DFT results

When CuNbZn in P21/m is calculated with r²SCAN, the Cu NQCC (absolute value) is 2.59 MHz, the highest Cu NQR frequency is 1.30 MHz, the zz component of the Zn electric-field-gradient tensor in its principal axis system is 3.81 ×10²¹ V/m², the η of the EFG at Zn is 0.15, the Zn NQCC (absolute value) is 11.2 MHz and the highest Zn NQR frequency is 3.35 MHz.
We ran r²SCAN on La2Ni3Zn2 in C2/m and found that its Zn NQCC (absolute value) is 13.5 MHz and its highest Zn NQR frequency is 3.67 MHz.
When CaAuScTe3 in P21/m is calculated with r2SCAN+rVV10, the Sc NQCC (absolute value) is 5.01 MHz and the highest Sc NQR frequency is 0.968 MHz.
We ran r²SCAN on Li2Hg(HF2)F4 in C2/m and found that its H NQCC (absolute value) is 0.048 MHz and its highest H NQR frequency is 0.039 MHz.
We ran r²SCAN on BaCaO6SeSr in F-43m and found that its O NQCC (absolute value) is 8.58 MHz and its highest O NQR frequency is 2.57 MHz.
When CoNi in P-3m1 is calculated with r²SCAN, the Ni NQCC (absolute value) is 0.300 MHz and the highest Ni NQR frequency is 0.150 MHz.
When AlPd8Sb2 in Immm is calculated with r²SCAN, the Sb NQCC (absolute value) is 46.5 MHz and the highest Sb NQR frequency is 13.5 MHz.
When AlCuNi6 in P4/mmm is calculated with r²SCAN, the Al NQCC (absolute value) is 0.784 MHz and the highest Al NQR frequency is 0.235 MHz.
We ran r²SCAN on BaNbO6Te in P-31c and found that its Nb NQCC (absolute value) is 20.2 MHz, its highest Nb NQR frequency is 3.37 MHz, its zz component of the Te electric-field-gradient tensor in its principal axis system is 0.17 ×10²¹ V/m², its η of the EFG at Te is 0.00, its zz component of the O electric-field-gradient tensor in its principal axis system is 7.81 ×10²¹ V/m² and its η of the EFG at O is 0.20.
We ran r²SCAN on InRh8Sb2 in Immm and found that its Sb NQCC (absolute value) is 61.7 MHz and its highest Sb NQR frequency is 18.0 MHz.
When Sr2Ag4Sn3Ge in P-4m2 is calculated with r²SCAN, the Ge NQCC (absolute value) is 40.3 MHz and the highest Ge NQR frequency is 6.72 MHz.
We ran r²SCAN on Al11CaNb in C2/m and found that its Nb NQCC (absolute value) is 27.1 MHz and its highest Nb NQR frequency is 4.48 MHz.